Simulation summary

| Crystal | Symmetry | System | Theory | Remark | Result |
|---|---|---|---|---|---|
| orthorhombic CaHf2TiN4 | Imma | - | r²SCAN | - | occupation n_5d per Hf atom 2.2; hafnium 5d band centre (filled states only, Fermi level at zero) -4.72 eV; occupation n_3d per Ti atom 2.5; titanium 3d band centre (filled states only, Fermi level at zero) -3.04 eV; occupation n_2p per N atom 4.3; nitrogen 2p band centre (filled states only, Fermi level at zero) -4.59 eV |
| orthorhombic KAu2SbS4 | I222 | - | r2SCAN+rVV10 | - | electron DOS effective mass 2.1 m0; effective DOS Nc (T = 300 K) 7.5e+19 per cm³; energy separation between the two lowest conduction bands 0.97 eV; hole effective mass 0.64 m0; mh* (DOS) 0.77 m0; effective density of states for holes at T = 300 K 1.7e+19 per cm³ |
| hexagonal Y3Mg3NiPt2 | P-62m | - | r²SCAN | - | 400–700 nm absorption cross section per volume of a sphere in water in the small-particle limit 21 μm²/μm³; 700–1350 nm absorption cross section per volume of a sphere in water in the small-particle limit 6.4 μm²/μm³ |
| triclinic Ca10AlTi8TaSi10O50 | P-1 | - | r2SCAN shifted to the HSE06 gap | - | energy at which direct absorption first reaches 1 per micrometre 4.80 eV; theoretical onset energy in excess of the band gap Eg 0.26 eV; energy at which direct absorption first reaches 10 per micrometre 5.00 eV; optical absorption coefficient for vertical transitions at a wavelength of 589 nm 0.00 per μm; ideal solar cell efficiency for a 0.5 μm thick absorber with direct absorption only 0.0 % |
| Ba4BiI5 | Immm | neutral I vacancy (4-fold site), 30-atom cell, from the pure elements | SevenNet-0+D3(BJ) (machine-learned potential) | - | formation enthalpy 3.23 eV |
| trigonal ScInN2 | P-3m1 | without spin polarization | r²SCAN | - | crystallographic density Dx 6.50 g/cm3; cohesive energy (E_coh) 5.05 eV per atom |
| triclinic Ca2Nb2O7 | P-1 | - | r²SCAN | - | Fröhlich polaron coupling constant for holes 9.61; average energy of the polar longitudinal-optic modes 65 meV |
| orthorhombic Ca5Te4Se | Immm | at a temperature of 300 K | r2SCAN+rVV10 | - | lattice thermal conductivity 7.0 W/mK; lattice thermal conductivity without isotope scattering 7.2 W/mK; lattice thermal conductivity at a grain size of 100 nm 3.8 W/mK; thermal diffusivity due to phonons 5.4 mm²/s; CV 1.30 MJ/(m³ K); heat-capacity-weighted relative anharmonic linewidth (% of phonon frequency) 1.7 |
| Fe6Ga5 | C2/m | (110) surface, ending in half a plane of Fe over FeGa | r²SCAN | - | tensile surface stress τ averaged over in-plane directions 1.2 N/m |
| tetragonal Ag2InBSe4 | I-4 | hole-type charge carriers | r2SCAN + spin-orbit coupling | The undoped crystal's own electrons and holes change the coefficient by 10 μV/K or more up to 10¹⁸ per cm³ at 900 K, and the second set's often at heavier doping and lower temperature too. Those values hang on the gap, and on giving electrons and holes the same relaxation time. r2SCAN usually makes a gap too narrow. HSE06 gives these bands a gap of 1.51 eV | Seebeck coefficient at 600 K and a carrier concentration of 1e+18 cm⁻³ 723 uV/K; Seebeck coefficient at 600 K and a carrier concentration of 1e+19 cm⁻³ 525 uV/K; Seebeck coefficient at 600 K and a carrier concentration of 1e+20 cm⁻³ 331 uV/K; Seebeck coefficient at 600 K and a carrier concentration of 1e+21 cm⁻³ 154 uV/K |
| WS2(0001) with a HfRu(100) overlayer | - | - | r2SCAN+rVV10 | this method failed a lab check: work of separation | separation work 1.85 J m⁻² |
| tetragonal Pb3ZnSe4 | I-42m | - | HSE | - | theoretical minimum direct band gap 1.226 eV; directionally averaged hole effective mass (harmonic mean) 0.502 m0 |
| La2Ni | C2/m | - | r²SCAN | - | Ni local moment 0.08 μB |
| MgCu4Ge | F-43m | - | r²SCAN | - | imaginary part of the interband dielectric function at 0.5 eV 0.25; imaginary part of the interband dielectric function at 0.75 eV 15; imaginary part of the interband dielectric function at 1 eV 84; imaginary part of the interband dielectric function at 1.25 eV 124; imaginary part of the interband dielectric function at 1.5 eV 53; imaginary part of the interband dielectric function at 2 eV 20 |
| ZnScNb2N5 | P3m1 | - | r²SCAN | - | magnetization M 0.01 Bohr magnetons per atom |
| orthorhombic Cu(PF6)F | Imma | - | r2SCAN and HSE06 | - | wavenumber of the highest-lying longitudinal polar phonon 990 cm^-1 |